Calculated properties

- Rb$_{2}$Sb$_{2}$OF$_{10}$ (space group P2$_{1}$/c, no. 14): r2SCAN bulk modulus 16 GPa
- Zn2Fe2OTe3 (space group P-4m2): r2SCAN bulk modulus 59 GPa
- Ba3Zn2Si2 (space group C2/m): r2SCAN bulk modulus 28 GPa
- SrB$_{2}$C$_{2}$ (space group I4/mcm, no. 140): r2SCAN bulk modulus 135 GPa
- PtCuZn4 (space group C2/m): r2SCAN bulk modulus 139 GPa
- AgGa$_{4}$AlSe$_{8}$ (space group P$\bar{4}$2m, no. 111), at the lattice parameters of AgIn$_{4}$AlSe$_{8}$: PBEsol bulk modulus 20 GPa
- Zr2ON2 (space group C2/m): r2SCAN bulk modulus 221 GPa
- Mg$_{2}$Cu$_{3}$P (space group R$\bar{3}$m, no. 166): PBEsol bulk modulus 105 GPa
- Sr2AuGeSi2 (space group Fmmm): r2SCAN bulk modulus 66 GPa
- MgCdSeS (space group P3m1): r2SCAN+rVV10 bulk modulus 56 GPa
- Sr$_{2}$Cu$_{4}$Ge$_{3}$Si (space group P$\bar{4}$m2, no. 115): r2SCAN bulk modulus 82 GPa
- BaLaY$_{3}$Si$_{3}$O$_{13}$ (space group P6$_{3}$, no. 173): r2SCAN bulk modulus 132 GPa
- InAl$_{2}$P$_{2}$As (space group Imm2, no. 44): HSE06 bulk modulus 79 GPa
- AcAgPo$_{2}$ (space group R$\bar{3}$m, no. 166): r2SCAN+rVV10 bulk modulus 43 GPa
- Zn$_{3}$SnHg$_{2}$S$_{6}$ (space group P1, no. 1): r2SCAN bulk modulus 59 GPa
- PdCu$_{4}$ (space group P4$_{2}$/m, no. 84): r2SCAN bulk modulus 168 GPa
- Ca3Cu4Si4 (space group Immm): r2SCAN bulk modulus 82 GPa
- Cd$_{4}$SnSe$_{5}$ (space group I4/mmm, no. 139): PBEsol bulk modulus 67 GPa
- Pt$_{9}$Zn$_{2}$In (space group P4/mmm, no. 123): r2SCAN bulk modulus 230 GPa
- CaIrPdSi$_{2}$ (space group I$\bar{4}$m2, no. 119): r2SCAN bulk modulus 127 GPa
- Rb$_{2}$CdO$_{2}$ (space group P2$_{1}$/c, no. 14): r2SCAN bulk modulus 43 GPa
- La$_{3}$Si$_{2}$O$_{7}$Cl$_{3}$ (space group P2$_{1}$, no. 4): r2SCAN bulk modulus 85 GPa
- AuGa$_{2}$ (space group Fm$\bar{3}$m, no. 225): AM05 bulk modulus 88 GPa
- LaFeTeO$_{6}$ (space group P$\bar{3}$1c, no. 163): r2SCAN+U bulk modulus 140 GPa
- Ba$_{2}$PtAg (space group P2$_{1}$/m, no. 11): r2SCAN bulk modulus 34 GPa
- Ti$_{4}$Co$_{7}$Si$_{6}$ (space group Im$\bar{3}$m, no. 229): r2SCAN bulk modulus 207 GPa
- Ba$_{4}$NTe$_{2}$ (space group I4/mmm, no. 139): r2SCAN+rVV10 bulk modulus 35 GPa
- Lu$_{2}$Ta$_{2}$O$_{7}$ (space group Fd$\bar{3}$m, no. 227): r2SCAN bulk modulus 221 GPa
- HfGe (space group Pnma, no. 62): r2SCAN+rVV10 bulk modulus 142 GPa
- Be$_{3}$HgS$_{4}$ (space group P$\bar{4}$3m, no. 215): PBEsol bulk modulus 86 GPa
- Ti5Zn3 (space group P4/mmm): r2SCAN bulk modulus 120 GPa
- Ni7Cu4Sn3Sb5 (space group Amm2): r2SCAN bulk modulus 121 GPa